Compound & Symmetry & Theory & ωp [eV] & rms electron group velocity at EF [×10⁵ m/s] & Resistivity–mean free path product (ρλ) [×10⁻¹⁶ Ω m²] & Minimum plasma frequency [eV] & Largest principal value of ωp [eV] & Resistivity–mean free path product along the best axis [×10⁻¹⁶ Ω m²] \\
\hline
Ta3Ru4Zn & P4/mmm & r2SCAN & 3.39 & 3.63 & 17.8 & 3.21 & 3.47 & 16.8 \\
ordered YAu2Ga1.5Al0.5 & P-4m2 & r2SCAN & 5.64 & 7.53 & 12.3 & 5.31 & 5.80 & 11.5 \\
La8GaGe2 & C2/m & r2SCAN & 2.05 & 2.40 & 30.2 & 1.83 & 2.21 & 26.7 \\
BaMg5Al2 & Immm & r2SCAN & 4.20 & 6.63 & 19.6 & 4.04 & 4.29 & 18.8 \\
CoIr3 & I4/mmm & r2SCAN & 6.37 & 5.50 & 7.23 & 5.69 & 6.68 & 6.76 \\
RhIrPd2 & R3m & r2SCAN & 6.20 & 4.41 & 6.41 & 5.53 & 6.51 & 5.71 \\
Fe3Si (triiron silicide) & P6_3/mmc & r2SCAN & 4.67 & 4.18 & 11.5 & 4.07 & 5.68 & 8.23 \\
UN (uranium mononitride) & R-3m & r2SCAN & 3.57 & 3.49 & 14.1 & 3.16 & 4.26 & 11.0 \\
ScPt2Au & I4/mmm & r2SCAN & 4.86 & 6.66 & 14.5 & 4.43 & 5.62 & 11.3 \\
HfPtAu & I4mm & r2SCAN & 4.70 & 6.97 & 16.0 & 4.17 & 4.94 & 15.0 \\
Sc3Cu2Ga9 & Immm & r2SCAN & 3.76 & 4.82 & 18.3 & 3.23 & 4.05 & 16.4 \\
Pd15P2 & R-3 & r2SCAN & 3.05 & 3.97 & 22.6 & 2.96 & 3.09 & 22.2 \\
ZrRuIrSn & I-4m2 & r2SCAN & 4.59 & 7.36 & 17.3 & 1.64 & 7.61 & 6.33 \\
AlB2-type yttrium diboride & - & r2SCAN & 5.20 & 6.63 & 12.2 & 4.78 & 5.40 & 11.1 \\
BaPdPtAl5 & Imm2 & r2SCAN & 4.68 & 7.60 & 18.4 & 3.82 & 5.67 & 13.0 \\
IrZn3 & Pmmn & r2SCAN & 5.20 & 6.58 & 12.6 & 4.28 & 6.34 & 8.98 \\